Computed values

We ran r2SCAN+rVV10 on the V_Mo⁰ defect (site 1 of 3) in trigonal Mo₃TaSe₇Te [P3m1] (36-site supercell) and found that its DOS within ~0.4 eV of EF is 0.375 states/eV per atom.